* Ba₂IrO₆V (space group #225): PBE+U total magnetic moment per formula unit 0.00 μB
* AlNbCo6 (space group P4/mmm): r²SCAN (remark: another spin order may be lower) magnetic moment per formula unit 5.70 μB